Calculated properties

Task: estimate the DFT (r2SCAN) result for orthorhombic La₂CrN₄ [Pnma].
Answer: electron effective mass 1.40 m_0

Q: What does DFT (r2SCAN) give for tetragonal ordered MgIn₀.₂Ga₀.₈ [P4/mmm]?
A: The In 5s PDOS per atom integrated over occupied states is 1.5, the mean energy of the filled indium 5s states measured from the Fermi level is -5.35 eV, the In 5p PDOS per atom integrated over occupied states is 2.7, the mean energy of the filled indium 5p states measured from the Fermi level is -3.03 eV, the Ga 4s PDOS per atom integrated over occupied states is 1.6 and the mean energy of the filled gallium 4s states measured from the Fermi level is -5.96 eV.

Task: estimate the hybrid DFT (HSE06) result for trigonal CsFe(SO₄)₂ [P3̄].
Answer: computed bandgap energy 3.72 eV

Task: estimate the hybrid DFT (HSE06) result for Hf on Si's site in amorphous Si3N4 (remark: this method missed its lab check in oxides; a learned potential made the glass; only 3 of 6 sites gave a value).
Answer: 1σ site-to-site variation in the vertical trap level above EV, charge state change +1 to 0 0.23 eV

Q: What does DFT (r2SCAN) give for a H interstitial defect in monoclinic Sc₅TaN₆ [C2/m]?
A: The H binding energy (one added atom) is -1.59 eV, the relaxation volume Ω_rel of an interstitial hydrogen atom is 3.7 Å^3 and the change in total magnetic moment of the cell on adding one H atom is 0.00 μ_B.

Q: What does hybrid DFT (HSE06) give for monoclinic Ca₄MnFe₃O₁₀ [P2₁/c]?
A: The computed direct band gap is 2.83 eV.

Task: estimate the DFT (r2SCAN) result for monoclinic Fe₃NiP₈ [P2/m].
Answer: log-log slope of magnetic moment versus volume 2.37 and hydrostatic bulk modulus 167 GPa

Q: What does r2SCAN+rVV10 shifted to the HSE06 gap give for monoclinic Tl₂ErYSe₄ [P2/m] (remark: 4f levels left out)?
A: The computed optical absorption onset relative to Eg is 1.32 eV, the direct optical absorption onset E_onset at 10 μm⁻¹ is 3.46 eV, the α at 589 nm (direct transitions only) is 0.00 per μm and the theoretical maximum power conversion efficiency of a 0.5 μm thick solar cell from direct absorption is 2.9 %.

Q: What does DFT (r2SCAN) give for a (010)-oriented monoclinic Rb₄P₂S₆·6H₂O surface [P2₁/c] (RbO termination above SH₂, from the bulk band edges)?
A: The surface electron affinity χ is 1.26 eV.

Task: estimate the DFT (r2SCAN) result for C40 NbSi2 [P6222].
Answer: (s11 + s12) at T = 0 K 2.52 1/TPa, elastic compliance S13 at 0 K -0.45 1/TPa and elastic compliance S33 at 0 K 2.37 1/TPa

Q: What does r2SCAN with spin–orbit coupling give for holes in CsAu3Se2 [P-3m1]?
A: The Seebeck coefficient α for a doping density of 1e+18/cm³ at 300 K is 458 μV K⁻¹, the Seebeck coefficient α for a doping density of 1e+19/cm³ at 300 K is 269 μV K⁻¹, the Seebeck coefficient α for a doping density of 1e+20/cm³ at 300 K is 124 μV K⁻¹ and the Seebeck coefficient α for a doping density of 1e+21/cm³ at 300 K is 36 μV K⁻¹.

Task: estimate the DFT (r2SCAN) result for Zr4C2SbP [P-6m2].
Answer: elastic tensor component C11 220 GPa, elastic tensor component C12 129 GPa, elastic tensor component C13 109 GPa, elastic tensor component C33 285 GPa and elastic tensor component C44 116 GPa

Q: What does hybrid DFT (HSE06) give for a P substitutional on S in rhombohedral KNdS₂ [R3̄m] (remark: further charges may be stable; 4f levels left out)?
A: The transition level ε(3+/0) measured from the VBM is 0.99 eV, the transition level ε(3+/0) measured down from the CBM is 2.14 eV, the acceptor ionization energy (0/1-) is 1.31 eV and the transition level ε(0/1-) measured down from the CBM is 1.81 eV.

Task: estimate the hybrid DFT (HSE06) result for a missing Ta atom in monoclinic GeTa₂O₆ [Cc] (Wyckoff position 4a (0.16, 0.25, 0.37)).
Answer: transition level ε(3-/5-) measured from the VBM 2.34 eV and transition level ε(3-/5-) measured down from the CBM 0.96 eV

Q: What does DFT (r2SCAN) give for hexagonal Na₆BeS₄ [P6₃mc]?
A: The vib. free energy (50 K) is 38 meV atom⁻¹, the vib. free energy (100 K) is 35 meV atom⁻¹, the vib. free energy (200 K) is 20 meV atom⁻¹, the vib. free energy (298 K) is -5 meV atom⁻¹, the vib. free energy (600 K) is -125 meV atom⁻¹ and the vib. free energy (1000 K) is -342 meV atom⁻¹.

Task: estimate the r2SCAN with spin–orbit coupling result for trigonal YAcWO₆ [P312].
Answer: spin splitting of the valence band 1 meV, spin-splitting parameter α of the valence band 0.05 eV Å, spin-orbit-induced spin splitting in the conduction band 24 meV and SOC-induced spin-splitting parameter α (conduction band) 0.17 eV Å

Task: estimate the r2SCAN with HSE06 band edges result for a Nb substitutional on Zr in scheelite ZrGeO₄.
Answer: zero-phonon line (ZPL) for hole capture at q = 0 3.60 eV, relaxation energy for hole capture in charge state 0 0.84 eV, mean phonon energy ħω for hole capture at q = 0 73 meV, lower-bound Huang-Rhys factor for capture of a hole by the defect with charge 0 11.4, classical barrier ΔEb for non-radiative hole capture in the 0 charge state 2.28 eV and vertical emission energy for radiative hole capture by the 0 state 2.76 eV

Task: estimate the DFT (PBEsol) result for tetragonal Mg₃Zn₂In [P4/mmm].
Answer: D(E) averaged from about 0.2 eV below to about 0.2 eV above EF 0.338 states/eV per atom

Task: estimate the DFT (r2SCAN) result for orthorhombic V₅Co [Cmmm].
Answer: V 3d PDOS per atom integrated over occupied states 4.0, mean energy of the filled vanadium 3d states measured from the Fermi level -1.57 eV, Co 3d PDOS per atom integrated over occupied states 7.8 and mean energy of the filled cobalt 3d states measured from the Fermi level -2.57 eV

Q: What does DFT (r2SCAN) give for Be on Ga's site next to Mn on Ga's site in wurtzite GaN [P63mc]?
A: The complex binding energy (isolated defects minus complex) for (Be_Ga–Mn_Ga)¹⁺ from Be_Ga¹⁻ + Mn_Ga²⁺ is 1.02 eV, the complex binding energy (isolated defects minus complex) for (Be_Ga–Mn_Ga)⁰ from Be_Ga¹⁻ + Mn_Ga¹⁺ is 0.54 eV, the complex binding energy (isolated defects minus complex) for (Be_Ga–Mn_Ga)¹⁻ from Be_Ga¹⁻ + Mn_Ga⁰ is 0.09 eV and the complex binding energy (isolated defects minus complex) for (Be_Ga–Mn_Ga)²⁻ from Be_Ga¹⁻ + Mn_Ga¹⁻ is -0.43 eV.

Task: estimate the DFT (r2SCAN) result for monoclinic Ca₃Pd₄Si₂ [C2/m] (remark: metallic, and in good metals electrons carry most of the heat).
Answer: B/G 3.02, longitudinal wave speed cL 4.58 km/s, transverse acoustic velocity 2.20 km/s, mean sound speed 2.47 km/s, Debye temp. 270 K and minimum lattice thermal conductivity κ_min 0.67 W m⁻¹ K⁻¹

Task: estimate the DFT (LDA) result for trigonal Sn₃S₂Se₄ [P3̄m1] (under biaxial strain of +1.5% in the (0001) plane).
Answer: computed direct band gap 0.944 eV

Q: What does r2SCAN with spin–orbit coupling give for p-type transport in rhombohedral Ca₃Si₉B₃₆C [R3m]?
A: The Seebeck coefficient α for a doping density of 1e+18/cm³ at 600 K is 649 μV K⁻¹, the Seebeck coefficient α for a doping density of 1e+19/cm³ at 600 K is 451 μV K⁻¹, the Seebeck coefficient α for a doping density of 1e+20/cm³ at 600 K is 256 μV K⁻¹ and the Seebeck coefficient α for a doping density of 1e+21/cm³ at 600 K is 77 μV K⁻¹.

Task: estimate the r2SCAN shifted to the HSE06 gap result for triclinic Li₄FeSbPo₂O₁₂ [P1].
Answer: index of refraction at 589 nm along a principal axis tilted 29° from a 3.18, refractive index n for 589 nm light polarised at 26° to the c axis 3.19 and RI at 589 nm (vibration direction 32° from b) 3.71